First-principles data

3R-InSe / PBE+D3 / conventional cell volume (hexagonal axes, 12 atoms): 351.5 Å³ / volume per atom: 29.29 Å³
BiFe$_{2}$O$_{8}$Sb (space group Immm, No. 71) / HSE06 hybrid DFT / conventional cell volume (24 atoms): 275.3 Å³ / volume per atom: 11.47 Å³
NTi$_{3}$Zn$_{3}$ (space group Fd$\bar{3}$m, No. 227) / r2SCAN meta-GGA / conventional cell volume: 1482 Å³ / number of formula units Z: 16 / volume per atom: 13.23 Å³
layered LiO$_{2}$Rh (space group R$\bar{3}$m, No. 166) / DFT (PBEsol) / conventional cell volume (hexagonal axes, 12 atoms): 112.1 Å³